* 2H-niobium(IV) telluride, two-dimensional structure, 2-layer slab: rev-vdW-DF2 cleaving energy 0.46 J m-2